Simulation summary

Crystal	Space group	Theory	Result
Cs3OsN3	P6_3/m	r²SCAN+SOC	valence spin splitting 0.00 meV; valence spin splitting coefficient α 0.00 eV Å; conduction spin splitting 0.00 meV; conduction spin splitting coefficient α 0.00 eV Å
PdAuBi6	R-3	r²SCAN+rVV10	theoretical band gap with spin-orbit coupling 0.00 eV
Co2PdPt9	P4/mmm	r²SCAN	bulk modulus 245 GPa
Zr3Ni4Sb2As2	I-42m	r²SCAN	highest phonon frequency 270 cm-1; highest longitudinal phonon frequency at gamma 268 cm-1; mean phonon frequency 178 cm-1; Debye temperature of the mean phonon frequency 341 K; widest phonon gap 0 cm-1; zero point energy 33.1 meV/atom